When AlInTeO6 in P-31c, #163 (at a temperature of 300 K) is calculated with DFT-r2SCAN, the median free path (heat carriers) is 69 nm, the median speed (heat carriers) is 3.6 km/s and the median lifetime (heat carriers) is 18 ps.
We ran DFT-r2SCAN on BiScO3 (bismuth scandium oxide) in R-3, #148 (at a temperature of 300 K) and found that its median free path (heat carriers) is 16 nm, its median speed (heat carriers) is 2.4 km/s and its median lifetime (heat carriers) is 6.4 ps.